Formula; Space group; Theory; Strongest infrared line [cm-1]; Strongest infrared line's intensity [km/mol]; Total infrared intensity [km/mol]; Highest polar longitudinal frequency [cm-1]
PdZnMgF6; P-31c; r2SCAN and HSE06; 394; 858; 2325; 550